monoclinic CaSn2O5 in C2/c, No. 15 by HSE06 → mean distance from the Sn site to its first shell of neighbours 2.011 Å